Simulation summary

Crystal	Space group	Case	Functional	Surface energy averaged over both terminations [J/m^2]	Half the trace of the mean surface stress tensor (tensile positive) [N/m]
ScIr3Si7	No. 167	(11-23)-oriented surface, terminated by Sc over Si and, on the other side, terminated by Si over Si and 2 Si	DFT-r2SCAN	1.55	2.4
Sr2Rh4PtB4	No. 69	(111)-oriented surface, terminated by Rh over Sr and, on the other side, terminated by Sr over B	DFT-r2SCAN	1.75	1.7
Li2Sr3	No. 136	(001)-oriented surface, terminated by 2 Sr over Li and, on the other side, terminated by Li over Sr	DFT-r2SCAN	0.43	0.4
Ta3S5	P1	(100) surface, ending in S over S, Ta and S and, on the other side, ending in TaS over S and TaS	DFT-r2SCAN	0.94	0.9